formula; space group; theory; result
RhZn13; C2/m; r2SCAN; "mean Bader charge (Rh) -0.92 e; mean Bader charge (Zn) 0.07 e"
Ca3Ga5; Cmcm; r2SCAN; "mean Bader charge (Ca) 1.34 e; mean Bader charge (Ga) -0.80 e"
CrCoP2; Pmn21, orthorhombic; r2SCAN; "mean Bader charge (Cr) 0.98 e; mean Bader charge (Co) 0.21 e; mean Bader charge (P) -0.60 e"
AgIn3; Pm-3m, cubic; r2SCAN; "mean Bader charge (Ag) -0.56 e; mean Bader charge (In) 0.19 e"
Ba2Au2HgH6; C2/m, monoclinic; r2SCAN; "mean Bader charge (Ba) 1.47 e; mean Bader charge (Au) -0.34 e; mean Bader charge (Hg) -0.11 e; mean Bader charge (H) -0.36 e"
Sc3CuN; Cmcm; r2SCAN; "mean Bader charge (Sc) 1.40 e; mean Bader charge (Cu) -2.18 e; mean Bader charge (N) -2.03 e"
YFeCoB2; I-4m2, tetragonal; r2SCAN; "mean Bader charge (Y) 1.77 e; mean Bader charge (Fe) -0.10 e; mean Bader charge (Co) -0.28 e; mean Bader charge (B) -0.70 e"
C15H11BrO3S; P-1, triclinic; r2SCAN+rVV10; "mean Bader charge (C) 0.03 e; mean Bader charge (H) 0.07 e; mean Bader charge (O) -1.29 e; mean Bader charge (S) 2.74 e; mean Bader charge (Br) 0.03 e"
Mg23Ga6; Fm-3m, cubic; r2SCAN; "mean Bader charge (Mg) 0.98 e; mean Bader charge (Ga) -3.76 e"
Ag3CuS2; P1, triclinic; r2SCAN; "mean Bader charge (Ag) 0.36 e; mean Bader charge (Cu) 0.39 e; mean Bader charge (S) -0.73 e"
TiW3(PO4)6; P1, triclinic; r2SCAN+U; "mean Bader charge (Ti) 2.54 e; mean Bader charge (W) 2.94 e; mean Bader charge (P) 3.92 e; mean Bader charge (O) -1.45 e"
Nb14PdPt; Cmmm, orthorhombic; r2SCAN; "mean Bader charge (Nb) 0.21 e; mean Bader charge (Pd) -1.24 e; mean Bader charge (Pt) -1.77 e"
ordered Ba0.5Sr0.5Zn; P4/mmm, tetragonal; r2SCAN; "mean Bader charge (Ba) 1.03 e; mean Bader charge (Sr) 1.23 e; mean Bader charge (Zn) -1.13 e"
V6Mo5Cr; Cmmm, orthorhombic; r2SCAN; "mean Bader charge (V) 0.62 e; mean Bader charge (Mo) -0.70 e; mean Bader charge (Cr) -0.18 e"
TlMo3Te3; P63/m, hexagonal; r2SCAN+rVV10; "mean Bader charge (Tl) 0.52 e; mean Bader charge (Mo) 0.47 e; mean Bader charge (Te) -0.64 e"
Cu3NiCr8S16; R3m; r2SCAN; "mean Bader charge (Cu) 0.64 e; mean Bader charge (Ni) 0.76 e; mean Bader charge (Cr) 1.39 e; mean Bader charge (S) -0.86 e"
NiAl2Si; Pnma, orthorhombic; r2SCAN; "mean Bader charge (Ni) -2.62 e; mean Bader charge (Al) 1.82 e; mean Bader charge (Si) -1.01 e"
Ni12Al3As; P4/mmm, tetragonal; r2SCAN; "mean Bader charge (Ni) -0.50 e; mean Bader charge (Al) 2.05 e; mean Bader charge (As) -0.16 e"
ZrPd2Cd; Fm-3m, cubic; r2SCAN; "mean Bader charge (Zr) 1.74 e; mean Bader charge (Pd) -0.95 e; mean Bader charge (Cd) 0.15 e"
Rb2WCl2F4; C2/m, monoclinic; r2SCAN+U; "mean Bader charge (Rb) 0.90 e; mean Bader charge (W) 2.58 e; mean Bader charge (Cl) -0.70 e; mean Bader charge (F) -0.75 e"
Ni9Ga2Te; P4/mmm, tetragonal; r2SCAN; "mean Bader charge (Ni) -0.11 e; mean Bader charge (Ga) 0.45 e; mean Bader charge (Te) 0.06 e"
YPt4CuAl2; R-3m, rhombohedral; r2SCAN; "mean Bader charge (Y) 1.87 e; mean Bader charge (Pt) -1.60 e; mean Bader charge (Cu) 0.37 e; mean Bader charge (Al) 2.09 e"
CaCoIrGe2; I-4m2; r2SCAN; "mean Bader charge (Ca) 1.42 e; mean Bader charge (Co) -0.06 e; mean Bader charge (Ir) -1.07 e; mean Bader charge (Ge) -0.14 e"
Y2Pd2Sn; Immm, orthorhombic; r2SCAN; "mean Bader charge (Y) 1.68 e; mean Bader charge (Pd) -1.29 e; mean Bader charge (Sn) -0.78 e"